## tetragonal TiSrO3 [I4/m, tetragonal], biaxially strained by -1% in the (001) plane
GGA-PBEsol results
strain normal to the (001) plane: 0.552 %

## Zr2CrAg [P4/mmm], +1% biaxial strain in the (001) plane
r²SCAN results
strain normal to the (001) plane: -1.625 %